DFT results

## Gd2 In1 Zn2 (P4/mbm)
r2SCAN meta-GGA results
remark: another spin order may be lower
magnetic moment per formula unit: 15.32 μB

## As2 Mn1 O4 (P4₂/mbc)
PBE+U results
total spin moment per formula unit: 0.00 μB